{"compound": "Co3 Pt1", "space_group": "Imm2", "method": "r²SCAN", "elastic stiffness constant C44 [GPa]": 88.5, "elastic stiffness constant C55 [GPa]": 99.0, "elastic stiffness constant C66 [GPa]": 100}